First-principles data

Crystal  Symmetry  System  Theory  Result
Ba-Mg-Zn-Bi compound Ba₂MgZnBi₄  No. 119  -  r²SCAN+rVV10  bandwidth of hyperbolic dispersion 1.15 eV; mean ε2 over 800–2500 nm (interband only, no Drude term) 4.5
C₉H₁₇NO₆  No. 4  -  r²SCAN + SOC  energy separation of the spin-split valence bands 0.00 meV; spin-orbit-induced spin splitting in the conduction band 0.00 meV
monoclinic HfO₂  No. 14  V_O–Al_Hf complex  HSE06  (+2/+1) CTL above the VBM 0.53 eV; (+2/+1) CTL below the CBM 5.16 eV; (+1/0) CTL above the VBM 4.28 eV; (+1/0) CTL below the CBM 1.41 eV; (0/-1) CTL above the VBM 4.57 eV; (0/-1) CTL below the CBM 1.11 eV
BiSb2Te4  R-3m  -  vdW-DF-cx  calculated energy gap 0.00 eV